Computed values

beta-gallium mononitride was studied in PBE+D3(BJ), where its volume of the unit cell equals 93.38 Å³ and its number of formula units Z equals 4. Within r²SCAN, KAsClF₃ (space group P1̄, #2) is found to have a volume of the unit cell (12 atoms) of 228.2 Å³. Nb2TiWO8 (space group Cm) was studied in PET-OMat-S (machine-learned potential) (remark: doubtful: it relaxed to a cell whose proportions differ from the given one's by over 8%), where its volume of the unit cell equals 335.5 Å³ and its number of formula units Z equals 2. Within r2SCAN+rVV10, Cs3Tl2I2Br5 (space group I4/mmm) is found to have a volume of the unit cell (24 atoms) of 991.9 Å³.